[r²SCAN] NiBaGe (space group P213) (remark: metallic, and in good metals electrons carry most of the heat): Pugh's ductility index (B/G) = 2.24, longitudinal acoustic velocity = 3.99 km/s, shear wave velocity = 2.11 km/s, average sound velocity = 2.36 km/s, Debye temperature θ_D = 245 K, minimum lattice thermal conductivity κ_min = 0.56 W/mK
[r²SCAN] Pd7Sr2 (space group R-3m) (remark: metallic, and in good metals electrons carry most of the heat): Pugh's ductility index (B/G) = 2.66, longitudinal acoustic velocity = 4.29 km/s, shear wave velocity = 2.14 km/s, average sound velocity = 2.41 km/s, Debye temperature θ_D = 268 K, minimum lattice thermal conductivity κ_min = 0.67 W/mK
[r²SCAN] MoK3N3 (space group Cmcm): Pugh's ductility index (B/G) = 1.92, longitudinal acoustic velocity = 5.39 km/s, shear wave velocity = 2.99 km/s, average sound velocity = 3.33 km/s, Debye temperature θ_D = 367 K, minimum lattice thermal conductivity κ_min = 0.87 W/mK
[r²SCAN+U] La4Co3CrO12 (space group P-1): Pugh's ductility index (B/G) = 1.98, longitudinal acoustic velocity = 6.49 km/s, shear wave velocity = 3.57 km/s, average sound velocity = 3.98 km/s, Debye temperature θ_D = 527 K, minimum lattice thermal conductivity κ_min = 1.5 W/mK
[r²SCAN] PdK3F6 (space group P21/c): Pugh's ductility index (B/G) = 3.09, longitudinal acoustic velocity = 4.09 km/s, shear wave velocity = 1.95 km/s, average sound velocity = 2.19 km/s, Debye temperature θ_D = 253 K, minimum lattice thermal conductivity κ_min = 0.67 W/mK
[r²SCAN] Bi2W3O10(TeO3)2 (space group C2/c): Pugh's ductility index (B/G) = 1.38, longitudinal acoustic velocity = 3.82 km/s, shear wave velocity = 2.32 km/s, average sound velocity = 2.56 km/s, Debye temperature θ_D = 317 K, minimum lattice thermal conductivity κ_min = 0.81 W/mK
[r²SCAN] Pt3Nb5O (space group P63/mcm) (remark: metallic, and in good metals electrons carry most of the heat): Pugh's ductility index (B/G) = 3.45, longitudinal acoustic velocity = 5.20 km/s, shear wave velocity = 2.38 km/s, average sound velocity = 2.68 km/s, Debye temperature θ_D = 320 K, minimum lattice thermal conductivity κ_min = 0.89 W/mK
[r²SCAN] InZnCuNb (space group Pmmm) (remark: metallic, and in good metals electrons carry most of the heat): Pugh's ductility index (B/G) = 1.91, longitudinal acoustic velocity = 5.13 km/s, shear wave velocity = 2.85 km/s, average sound velocity = 3.17 km/s, Debye temperature θ_D = 374 K, minimum lattice thermal conductivity κ_min = 0.94 W/mK
[r²SCAN+U] CoBi3O7 (space group Ama2): Pugh's ductility index (B/G) = 2.18, longitudinal acoustic velocity = 4.68 km/s, shear wave velocity = 2.50 km/s, average sound velocity = 2.79 km/s, Debye temperature θ_D = 352 K, minimum lattice thermal conductivity κ_min = 0.96 W/mK
[r²SCAN+U] Cr5O12 (space group Pbcn): Pugh's ductility index (B/G) = 1.35, longitudinal acoustic velocity = 6.04 km/s, shear wave velocity = 3.69 km/s, average sound velocity = 4.07 km/s, Debye temperature θ_D = 531 K, minimum lattice thermal conductivity κ_min = 1.4 W/mK
[r²SCAN] Ca3AgAu2 (space group P4/mmm) (remark: metallic, and in good metals electrons carry most of the heat): Pugh's ductility index (B/G) = 2.57, longitudinal acoustic velocity = 3.24 km/s, shear wave velocity = 1.64 km/s, average sound velocity = 1.84 km/s, Debye temperature θ_D = 190 K, minimum lattice thermal conductivity κ_min = 0.44 W/mK
[r²SCAN] Ta2NbRu3 (space group Pmma) (remark: metallic, and in good metals electrons carry most of the heat): Pugh's ductility index (B/G) = 3.30, longitudinal acoustic velocity = 5.26 km/s, shear wave velocity = 2.44 km/s, average sound velocity = 2.75 km/s, Debye temperature θ_D = 327 K, minimum lattice thermal conductivity κ_min = 0.90 W/mK
[r²SCAN+rVV10] Ag2SrTeSe (space group P3m1): Pugh's ductility index (B/G) = 4.45, longitudinal acoustic velocity = 3.21 km/s, shear wave velocity = 1.33 km/s, average sound velocity = 1.51 km/s, Debye temperature θ_D = 151 K, minimum lattice thermal conductivity κ_min = 0.37 W/mK
[r²SCAN] AgTi4P6O24 (space group P-1): Pugh's ductility index (B/G) = 1.59, longitudinal acoustic velocity = 6.33 km/s, shear wave velocity = 3.70 km/s, average sound velocity = 4.11 km/s, Debye temperature θ_D = 522 K, minimum lattice thermal conductivity κ_min = 1.4 W/mK
[r²SCAN] YPt3Zn2 (space group P6/mmm) (remark: metallic, and in good metals electrons carry most of the heat): Pugh's ductility index (B/G) = 2.11, longitudinal acoustic velocity = 4.57 km/s, shear wave velocity = 2.46 km/s, average sound velocity = 2.75 km/s, Debye temperature θ_D = 316 K, minimum lattice thermal conductivity κ_min = 0.79 W/mK
[r²SCAN] ZrCrAgS4 (space group Imma): Pugh's ductility index (B/G) = 3.01, longitudinal acoustic velocity = 5.12 km/s, shear wave velocity = 2.46 km/s, average sound velocity = 2.76 km/s, Debye temperature θ_D = 300 K, minimum lattice thermal conductivity κ_min = 0.74 W/mK
[r²SCAN+rVV10] C22H26CdN8O6 (space group P-1): Pugh's ductility index (B/G) = 3.13, longitudinal acoustic velocity = 3.76 km/s, shear wave velocity = 1.78 km/s, average sound velocity = 2.00 km/s, Debye temperature θ_D = 287 K, minimum lattice thermal conductivity κ_min = 0.94 W/mK
[r²SCAN+rVV10] BiAgSrTe3 (space group P21/m): Pugh's ductility index (B/G) = 2.03, longitudinal acoustic velocity = 3.01 km/s, shear wave velocity = 1.64 km/s, average sound velocity = 1.83 km/s, Debye temperature θ_D = 171 K, minimum lattice thermal conductivity κ_min = 0.34 W/mK
[r²SCAN] Cu6La2Ba (space group P6/mmm) (remark: metallic, and in good metals electrons carry most of the heat): Pugh's ductility index (B/G) = 3.71, longitudinal acoustic velocity = 3.48 km/s, shear wave velocity = 1.55 km/s, average sound velocity = 1.75 km/s, Debye temperature θ_D = 187 K, minimum lattice thermal conductivity κ_min = 0.47 W/mK
[r²SCAN] InPd2Ti2Sb (space group I-42d): Pugh's ductility index (B/G) = 2.59, longitudinal acoustic velocity = 5.01 km/s, shear wave velocity = 2.53 km/s, average sound velocity = 2.84 km/s, Debye temperature θ_D = 313 K, minimum lattice thermal conductivity κ_min = 0.77 W/mK
[r²SCAN] ZnCdSeS (space group P3m1): Pugh's ductility index (B/G) = 2.87, longitudinal acoustic velocity = 4.26 km/s, shear wave velocity = 2.08 km/s, average sound velocity = 2.34 km/s, Debye temperature θ_D = 241 K, minimum lattice thermal conductivity κ_min = 0.56 W/mK
[r²SCAN] NiPdPtGa (space group Pmmm) (remark: metallic, and in good metals electrons carry most of the heat): Pugh's ductility index (B/G) = 2.59, longitudinal acoustic velocity = 4.82 km/s, shear wave velocity = 2.44 km/s, average sound velocity = 2.73 km/s, Debye temperature θ_D = 340 K, minimum lattice thermal conductivity κ_min = 0.94 W/mK
[r²SCAN] Rh3SiB (space group P21/m) (remark: metallic, and in good metals electrons carry most of the heat): Pugh's ductility index (B/G) = 3.64, longitudinal acoustic velocity = 5.81 km/s, shear wave velocity = 2.61 km/s, average sound velocity = 2.94 km/s, Debye temperature θ_D = 382 K, minimum lattice thermal conductivity κ_min = 1.2 W/mK
[r²SCAN] Sc2Ag (space group Pnma) (remark: metallic, and in good metals electrons carry most of the heat): Pugh's ductility index (B/G) = 2.62, longitudinal acoustic velocity = 4.73 km/s, shear wave velocity = 2.38 km/s, average sound velocity = 2.67 km/s, Debye temperature θ_D = 285 K, minimum lattice thermal conductivity κ_min = 0.68 W/mK
[r²SCAN] GaZnY (space group P63mc) (remark: metallic, and in good metals electrons carry most of the heat): Pugh's ductility index (B/G) = 1.26, longitudinal acoustic velocity = 5.17 km/s, shear wave velocity = 3.21 km/s, average sound velocity = 3.54 km/s, Debye temperature θ_D = 389 K, minimum lattice thermal conductivity κ_min = 0.88 W/mK
[r²SCAN] InScO3 (space group R-3): Pugh's ductility index (B/G) = 2.37, longitudinal acoustic velocity = 7.12 km/s, shear wave velocity = 3.70 km/s, average sound velocity = 4.14 km/s, Debye temperature θ_D = 535 K, minimum lattice thermal conductivity κ_min = 1.5 W/mK
[r²SCAN] Ru3NiAs6P2 (space group P2/m) (remark: metallic, and in good metals electrons carry most of the heat): Pugh's ductility index (B/G) = 1.50, longitudinal acoustic velocity = 6.28 km/s, shear wave velocity = 3.73 km/s, average sound velocity = 4.13 km/s, Debye temperature θ_D = 487 K, minimum lattice thermal conductivity κ_min = 1.2 W/mK
[r²SCAN] Ga2CaO4 (space group P21/c): Pugh's ductility index (B/G) = 2.06, longitudinal acoustic velocity = 5.63 km/s, shear wave velocity = 3.06 km/s, average sound velocity = 3.41 km/s, Debye temperature θ_D = 429 K, minimum lattice thermal conductivity κ_min = 1.2 W/mK
[r²SCAN] InAgCa (space group Imm2) (remark: metallic, and in good metals electrons carry most of the heat): Pugh's ductility index (B/G) = 2.43, longitudinal acoustic velocity = 3.71 km/s, shear wave velocity = 1.91 km/s, average sound velocity = 2.14 km/s, Debye temperature θ_D = 218 K, minimum lattice thermal conductivity κ_min = 0.49 W/mK
[r²SCAN] Al4Rh5Sc (space group P4/mmm) (remark: metallic, and in good metals electrons carry most of the heat): Pugh's ductility index (B/G) = 2.16, longitudinal acoustic velocity = 6.33 km/s, shear wave velocity = 3.38 km/s, average sound velocity = 3.78 km/s, Debye temperature θ_D = 468 K, minimum lattice thermal conductivity κ_min = 1.3 W/mK
[r²SCAN] Al2Ag5Mg (space group I4/mmm) (remark: metallic, and in good metals electrons carry most of the heat): Pugh's ductility index (B/G) = 3.28, longitudinal acoustic velocity = 4.32 km/s, shear wave velocity = 2.01 km/s, average sound velocity = 2.26 km/s, Debye temperature θ_D = 263 K, minimum lattice thermal conductivity κ_min = 0.71 W/mK
[r²SCAN] Ga2Se3O9 (space group P63/m): Pugh's ductility index (B/G) = 2.15, longitudinal acoustic velocity = 4.84 km/s, shear wave velocity = 2.59 km/s, average sound velocity = 2.90 km/s, Debye temperature θ_D = 331 K, minimum lattice thermal conductivity κ_min = 0.82 W/mK